With r2SCAN, we obtain for GaNaH4 [I41/a, No. 88] a mass density of 2.29 g/cm3, an energy above the convex hull of competing phases of 9 meV atom⁻¹ and an E_coh of 2.37 eV atom⁻¹.
With PBEsol, we obtain for Pd (+2.25% (001) biaxial strain) a mass density of 12.04 g/cm3, an average nearest-neighbor distance of 2.724 Å, a shortest Pd–neighbor distance in the first coordination shell of 2.724 Å, a d_max from Pd to its first coordination shell of 2.801 Å and a strain along the (001) plane normal of -3.441 %. In the lab, unstrained Pd (cubic, Fm-3m) shows a density of 12 g/cm³ (293 K).
With r2SCAN, we obtain for NiMg2Y [Cmcm, No. 63] a mass density of 3.76 g/cm3, an energy above the convex hull of competing phases of -3 meV atom⁻¹, an E_coh of 3.27 eV atom⁻¹ and a density of states at the Fermi energy of 0.50 per eV per atom.
With r²SCAN+rVV10, we obtain for HfSc2Se4 [C2/m, No. 12] a mass density of 6.12 g/cm3, an E_coh of 5.45 eV atom⁻¹ and a density of states at the Fermi energy of 0.211 per eV per atom.